According to r²SCAN, Sc6Ru2Al [Immm] has a volume-normalized absorption cross section of a small nanosphere in water (400–700 nm) of 16 μm²/μm³ and a volume-normalized absorption cross section of a small nanosphere in water (700–1350 nm) of 4.6 μm²/μm³.